Calculated properties

CCSD(T) embedded in RPA+ gives Sn migration by the vacancy mechanism in InP (zinc-blende, on In's site, paired with a vacancy of In, charge -2) (remark: The region's orbitals weren't clearly set apart from the rest in both structures, so the two regions may not be alike; this method missed its lab check) a migration energy for three-dimensional diffusion of 1.97 eV.
r²SCAN predicts that La3Cu2Al4 [C2/m] has an imaginary part of the dielectric constant due to interband transitions at 0.5 eV of 73, an imaginary part of the dielectric constant due to interband transitions at 0.75 eV of 44, an imaginary part of the dielectric constant due to interband transitions at 1 eV of 33, an imaginary part of the dielectric constant due to interband transitions at 1.25 eV of 29, an imaginary part of the dielectric constant due to interband transitions at 1.5 eV of 27 and an imaginary part of the dielectric constant due to interband transitions at 2 eV of 20.
HSE06 predicts that Rb8Hg2Al5VTe16 [No. 111] has a theoretical bandgap energy of 1.23 eV.
r²SCAN gives Y8SiSe3S3 [No. 166] a maximum sulfur nuclear quadrupole resonance (NQR) frequency of 1.03 MHz.
r²SCAN predicts that ScAg2Zn [No. 119] has a reflectance dip wavelength of 400 nm and a reflectance at the dip of 37 %.
r²SCAN gives Ce2PuSb2N2 [C2/m] an average volume per atom of 23.0 Å3/atom.
r²SCAN predicts that antiperovskite Y3AlC has an average volume per atom of 23.3 Å3/atom.
r²SCAN gives V6GaSi [Amm2] a mean Bader charge on vanadium atoms of 0.41 e, a mean Bader charge on gallium atoms of -1.07 e and a mean Bader charge on silicon atoms of -1.42 e.
r²SCAN gives MgMnNi2C [No. 123] (remark: not the ground state; doubtful) a lowest optical phonon frequency at Γ (imaginary shown as negative) of 132.3 cm-1.
HSE06 predicts that Ag2MgGeS4 [Pc] has a theoretical bandgap energy of 2.57 eV.
r²SCAN gives hexagonal La2O3 [P-3m1] (at 300 K) a cutoff frequency for 50% of the phonon heat transport of 68 cm-1 and a cutoff frequency for 90% of the phonon heat transport of 255 cm-1.
r²SCAN gives Sr7O(BO3)4 [No. 15] a mean Bader charge on strontium atoms of 1.62 e, a mean Bader charge on boron atoms of 2.37 e and a mean Bader charge on oxygen atoms of -1.60 e.